Computed values

Crystal; System; Method; Remark; Result
Se in place of N at the interface of In0.25Ga0.75N on GaN(0001); 0.95×10¹⁴ per cm²; DFT (r2SCAN); -; "E_seg (relative to bulk GaN) -0.78 eV; E_seg (relative to bulk In₀.₂₅Ga₀.₇₅N) -0.18 eV"
Se_N at the Pt(311)/GaN(101̄0) interface; incorporated dose: 0.67x10^14 at/cm2; DFT (r2SCAN); "the reference site may not be converged; an idealized interface; this method failed its lab check on Si and Ge"; E_seg (relative to bulk GaN) -2.20 eV
interfacial sulfur impurity on silicon lattice sites, NiSi(100) on Si(111); incorporated dose: 1.3x10^14 at/cm2; DFT (r2SCAN); "the contact is strongly strained; the reference site may not be converged; an idealized interface; this method failed its lab check"; "segregation energy from bulk Si -1.61 eV; E_seg (relative to bulk NiSi) -0.97 eV; site energy inside NiSi with respect to that inside Si -0.65 eV"
H as an interstitial at the interface of NiSi(101) on Si(111); 1.95×10¹⁴ per cm²; hybrid DFT (HSE06); "an idealized interface; the same calculation in r2SCAN failed its lab check"; "segregation energy from bulk Si -1.81 eV; E_seg (relative to bulk NiSi) -0.96 eV; site energy inside NiSi with respect to that inside Si -0.85 eV; electron Schottky barrier height shift, doped minus undoped 0.30 eV"
C in place of As at the interface of Au(001) on GaAs(001); 1.56×10¹⁴ per cm²; DFT (r2SCAN); "an idealized interface; this method failed its lab check on Si and Ge"; "E_seg (relative to bulk GaAs) -0.51 eV; electron Schottky barrier height shift, doped minus undoped 0.12 eV"
Be_Al or Be_Ga at the AlAs/GaAs(001) interface; incorporated dose: 1.56x10^14 at/cm2; hybrid DFT (HSE06); -; "E_seg (relative to bulk GaAs) 0.06 eV; E_seg (relative to bulk AlAs) -0.34 eV; ΔE for solute transfer (bulk GaAs → bulk AlAs) 0.39 eV"
substitutional Se on Ge or Si sites at the Si₀.₅Ge₀.₅/Ge(001) interface; incorporated dose: 1.55x10^14 at/cm2; hybrid DFT (HSE06); the alloy is an ordered stand-in; "segregation energy from bulk Ge -0.18 eV; E_seg (relative to bulk Si₀.₅Ge₀.₅) 0.04 eV; site energy inside Si₀.₅Ge₀.₅ with respect to that inside Ge -0.22 eV"
In substituting for Ge or Si at the PtSi(110)/Si₀.₅Ge₀.₅(111) interface; incorporated dose: 0.63x10^14 at/cm2; DFT (r2SCAN); "an idealized interface; this method failed its lab check"; "E_seg (relative to bulk Si₀.₅Ge₀.₅) -1.23 eV; E_seg (relative to bulk PtSi) -0.37 eV"
antimony substituted for germanium or silicon at the interface of Si₀.₇₅Ge₀.₂₅ grown on Si(110); incorporated dose: 0.6x10^14 at/cm2; DFT (r2SCAN); the alloy is an ordered stand-in; "segregation energy from bulk Si -0.02 eV; E_seg (relative to bulk Si₀.₇₅Ge₀.₂₅) 0.02 eV"
O_As or O_P at the In₀.₅Ga₀.₅As/InP(001) interface; incorporated dose: 0.72x10^14 at/cm2; DFT (r2SCAN); -; "E_seg (relative to bulk InP) -0.04 eV; E_seg (relative to bulk In₀.₅Ga₀.₅As) -0.23 eV"
bismuth substituted for arsenic at the interface of In₀.₅Al₀.₅As grown on In₀.₅Ga₀.₅As(001); incorporated dose: 1.44x10^14 at/cm2; hybrid DFT (HSE06); -; "E_seg (relative to bulk In₀.₅Ga₀.₅As) 0.00 eV; E_seg (relative to bulk In₀.₅Al₀.₅As) -0.16 eV; ΔE for solute transfer (bulk In₀.₅Ga₀.₅As → bulk In₀.₅Al₀.₅As) 0.16 eV; shift in band alignment of In₀.₅Al₀.₅As with respect to In₀.₅Ga₀.₅As 0.00 eV"
interfacial boron impurity on silicon lattice sites, WSi₂(110) on Si(001); incorporated dose: 1.12x10^14 at/cm2; hybrid DFT (HSE06); "the reference site may not be converged; an idealized interface; the same calculation in r2SCAN failed its lab check"; "segregation energy from bulk Si -1.35 eV; E_seg (relative to bulk WSi₂) -1.79 eV; site energy inside WSi₂ with respect to that inside Si 0.44 eV"
interfacial tellurium impurity on silicon lattice sites, NiSi(010) on Si(001); incorporated dose: 1.69x10^14 at/cm2; hybrid DFT (HSE06); "a nearly equal site gives another shift; this method puts another site lower; a lone dopant may differ; an idealized interface; the same calculation in r2SCAN failed its lab check"; "segregation energy from bulk Si -1.16 eV; E_seg (relative to bulk NiSi) -1.27 eV; site energy inside NiSi with respect to that inside Si 0.11 eV; electron Schottky barrier height shift, doped minus undoped -0.31 eV"
Co in place of Ni at the interface of NiSi2(110) on Si(110); 0.8×10¹⁴ per cm²; DFT (r2SCAN); "an idealized interface; this method failed its lab check"; "E_seg (relative to bulk NiSi₂) 0.08 eV; electron Schottky barrier height shift, doped minus undoped 0.01 eV"
Sn in place of Si at the interface of CoSi2(111) on Si(111), type B; 1.95×10¹⁴ per cm²; DFT (r2SCAN); "the contact is strongly strained; an idealized interface; this method failed its lab check"; "segregation energy from bulk Si -0.31 eV; E_seg (relative to bulk CoSi₂) -1.07 eV; site energy inside CoSi₂ with respect to that inside Si 0.77 eV"
H as an interstitial at the interface of Pt(001) on GaAs(001); 1.56×10¹⁴ per cm²; DFT (r2SCAN); "an idealized interface; this method failed its lab check on Si and Ge"; "E_seg (relative to bulk GaAs) -1.90 eV; segregation energy from bulk Pt -0.61 eV; energy to move the impurity from the GaAs interior to the platinum interior -1.29 eV; electron Schottky barrier height shift, doped minus undoped -0.01 eV"
Sn-for-Ga substitution at the Pd/GaAs interface, Pd(001) on GaAs(001); incorporated dose: 1.56x10^14 at/cm2; hybrid DFT (HSE06); "the reference site may not be converged; a lone dopant may differ; an idealized interface; the same calculation in r2SCAN failed its lab check on Si and Ge"; E_seg (relative to bulk GaAs) -1.34 eV